DFT results

Calculations on NaSr11Ti8V4N24 (P4mm) with DFT (PBEsol) (remark: the magnetic order is undecided) yield a net magnetic moment μ of 0.00 μ_B/atom. Calculations on BaTa7O9 (P4/mmm) with DFT (PBEsol) yield a bulk elastic modulus of 236 GPa. With r2SCAN+rVV10, we obtain for Ba3Bi2F (Cmcm) a barium 5d density of states at the Fermi energy per eV per barium atom of 0.11, a bismuth 6s density of states at the Fermi energy per eV per bismuth atom of 0.007, a bismuth 6p density of states at the Fermi energy per eV per bismuth atom of 0.53 and a fluorine 2p density of states at the Fermi energy per eV per fluorine atom of 0.005. With HSE06 hybrid DFT, we obtain for ordered Rb0.5K2.5P (P3m1) (remark: doubtful) a mh* (harmonic average over directions) of 2.006 mₑ. Calculations on Na3Pt4Ge4 (I-43m) with r2SCAN meta-GGA yield a sodium electric field gradient (Vzz) of -1.90 ×10²¹ V/m², a η of the EFG at Na of 0.00, an unsigned quadrupole coupling constant (QCC) of Na of 4.78 MHz, a highest Na NQR frequency of 2.39 MHz, a germanium electric field gradient (Vzz) of -15.8 ×10²¹ V/m² and a η of the EFG at Ge of 0.00. Calculations on CuAl2Si (P6_3/mmc) with WC yield an enthalpy of formation of 0.14 eV atom⁻¹. Calculations on LaPdAgAl2 (P4/nmm) with r2SCAN meta-GGA yield a worst-axis ρ0λ of 25.7 ×10⁻¹⁶ Ω m². Calculations on Ta3Mo (P2_1/m) with r2SCAN meta-GGA yield a stiffness matrix element C44 of 83.2 GPa, a stiffness matrix element C55 of 87.4 GPa, a stiffness matrix element C66 of 66.7 GPa, a stiffness matrix element C15 of 6.9 GPa, a stiffness matrix element C25 of -1.7 GPa and a stiffness matrix element C35 of 7.6 GPa. Calculations on NaBaAs(11-20) (P-62m) with r2SCAN meta-GGA (remark: may be polar) yield a surface formation energy of 0.64 J m⁻². With r2SCAN+rVV10, we obtain for NaGa4PbSb3 (P-43m) (anion: Sb) a reaction energy for hydrolysis to SbH3 of -0.21 eV per H₂O. Calculations on a (001) surface slab of VMo (around 12 Å thick, {100} surface in the parent cubic setting, substitutional W on the outermost Mo sites) with DFT-LDA yield a calculated energy band gap of 0.00 eV. Calculations on Y2AuGa2 (C2/m) with r2SCAN meta-GGA yield an electronic DOS at the Fermi energy of 0.39 per eV per atom.